vacancy-ordered double perovskite Cl6Cs2Hf, S_Cl defect; the study of a defect (r2SCAN+rVV10, along one configuration coordinate); room-temperature width of the acceptor's emission band 0.59 eV; defect's Huang-Rhys factor 46.9
Bi2Br12CdMgZn (P312, no. 149), Pb_Bi defect; the study of a defect (r2SCAN+rVV10, along one configuration coordinate); room-temperature width of the acceptor's emission band 0.41 eV; defect's Huang-Rhys factor 30.9
AgGaSTe (Cc, no. 9), P_S defect; the study of a defect (r2SCAN+rVV10, along one configuration coordinate); room-temperature width of the acceptor's emission band 0.18 eV